compound & symmetry & theory & result \\
\hline
I1 Li2 O6 Y1 & No. 148 & HSE06 & unit cell volume (hexagonal axes) 344.7 Å³; number of atoms in the cell 30 \\
NaCuZnTe2 & P-4m2 & PBEsol & cell volume (5 atoms) 124.5 Å³ \\